{"formula": "La2Pt4Al5", "sg": "Fmmm, No. 69", "xc": "DFT (r2SCAN)", "interband ε2 (3 eV)": 11, "interband ε2 (5 eV)": 9.3}
{"formula": "K2PbSnCl6", "sg": "R3, No. 146", "xc": "r2SCAN+rVV10", "volume [Å³ per atom]": 31.4}
{"formula": "gallium diiodide (GaI2)", "sg": "C2, No. 5", "case": "(100)-oriented surface, 8.2 Å thin film", "xc": "HSE12s", "surface electron affinity [eV]": 3.42}
{"formula": "TaPt4Zn3", "sg": "P4/mmm, No. 123", "case": "neutral Pt vacancy (VPt) (next to 4 Pt, 4 Ta and 4 Zn), simulation box of 32 atoms", "xc": "HISS", "density of states within about 0.4 eV of the Fermi level [states/eV per atom]": 0.272}
{"formula": "Cu3O4", "sg": "P21, No. 4", "xc": "r2SCAN+U", "bulk modulus [GPa]": 104}
{"formula": "wurtzite ZnTe", "sg": "P63mc", "experimental value": "ZnTe (F-43m): bulk modulus = 50.9 GPa, shear modulus = 23.5 GPa, Young's modulus = 61.1 GPa", "xc": "HSE06+D3", "bulk modulus in HSE06 [GPa]": 54, "shear modulus in HSE06 [GPa]": 24, "Young's modulus in HSE06 [GPa]": 63, "mean sound speed [km/s]": 2.281, "shear modulus of the softest plane and direction [GPa]": 19.7}
{"formula": "BaCu2SiTe3Se", "sg": "Cm", "xc": "rev-vdW-DF2", "volume [Å³ per atom]": 28.5}
{"formula": "Lu3TaO7", "sg": "C2221", "xc": "r2SCAN shifted to the HSE06 gap", "refractive index at 589 nm (along a)": 2.07, "refractive index at 589 nm (along b)": 2.07, "refractive index at 589 nm (along c)": 2.01}
{"formula": "half-Heusler DyAuPb", "xc": "DFT (r2SCAN)", "interband ε2 (0.5 eV)": 8.6, "interband ε2 (0.75 eV)": 11, "interband ε2 (1 eV)": 12, "interband ε2 (1.25 eV)": 15, "interband ε2 (1.5 eV)": 26, "interband ε2 (2 eV)": 32}
{"formula": "Ca2MnGaS5", "sg": "Cmc21, No. 36", "xc": "r2SCAN shifted to the HSE06 gap", "theoretical onset above band gap [eV]": 0.73, "onset of direct absorption at 10 per μm [eV]": 1.71, "direct absorption at 589 nm [per μm]": 17, "efficiency of an ideal solar cell 0.5 μm thick by direct absorption [%]": 15.6}
{"formula": "HfCo2Zn", "sg": "Fm-3m", "xc": "DFT (r2SCAN)", "colour CIELAB (L*)": 77, "colour CIELAB (a*)": 2, "colour CIELAB (b*)": -1, "colour CIELAB (C*)": 2}
{"formula": "YSc3Pd4", "sg": "P4/mmm, No. 123", "xc": "DFT (r2SCAN)", "mean interband ε2 from 800 to 2500 nm": 10}
{"formula": "Heusler Co2MnGa", "sg": "Fm-3m, No. 225", "xc": "DFT (r2SCAN)", "lowest optical phonon at the zone centre (negative if imaginary) [cm⁻¹]": 227.3}
{"formula": "MgCdCl4", "sg": "R-3m, No. 166", "xc": "HSE06+D3", "net moment [μB per atom]": 0.00}
{"formula": "PtCuPS2", "sg": "Cmc21", "xc": "mTASK", "remark": "doubtful", "mean electron mass [electron masses]": 1.16}
{"formula": "V4WAl", "sg": "Cmmm, No. 65", "xc": "DFT (r2SCAN)", "log moment slope with log volume": 8.67, "hydrostatic bulk modulus [GPa]": 177}